SevenNet-l3i5 (machine-learned potential) predicts that AlIn2NP2 [Imm2, No. 44] has a minimum optical phonon frequency ω_min at the Γ point (imaginary modes negative) of 67.53 cm-1. DFT (PBE) predicts that europium manganese sulfide (Eu4MnS5) [I4, No. 79] has a volumetric mass density of 5.77 g/cc, an energy relative to the most stable decomposition products of 61 meV atom⁻¹, an atomization energy per atom of 4.50 eV atom⁻¹ and a density of states at the Fermi energy of 0.39 per eV per atom.